Computed values

[DFT-r2SCAN] Mg6Se5S [C2/m]: number of electrons in occupied 4p states per Se atom = 5.4, mean energy of the filled selenium 4p states measured from the valence band edge = -2.07 eV, number of electrons in occupied 3p states per S atom = 5.5, mean energy of the filled sulfur 3p states measured from the valence band edge = -2.47 eV
[DFT-r2SCAN] La2Cu2Si3 [Cmcm]: number of electrons in occupied 3p states per Si atom = 3.0, silicon 3p band centre (filled states only, Fermi level at zero) = -2.98 eV
[DFT-r2SCAN] HfTi2Rh [P4/mmm]: number of electrons in occupied 5d states per Hf atom = 3.3, hafnium 5d band centre (filled states only, Fermi level at zero) = -1.42 eV, number of electrons in occupied 3d states per Ti atom = 2.8, titanium 3d band centre (filled states only, Fermi level at zero) = -1.70 eV, number of electrons in occupied 4d states per Rh atom = 8.3, rhodium 4d band centre (filled states only, Fermi level at zero) = -3.37 eV
[r²SCAN+rVV10] Cu3HfTe4 [P-43m]: number of electrons in occupied 3d states per Cu atom = 9.7, copper 3d band centre (filled states only, Fermi level at zero) = -2.38 eV, number of electrons in occupied 5d states per Hf atom = 3.1, hafnium 5d band centre (filled states only, Fermi level at zero) = -2.36 eV, number of electrons in occupied 5s states per Te atom = 1.8, tellurium 5s band centre (filled states only, Fermi level at zero) = -10.93 eV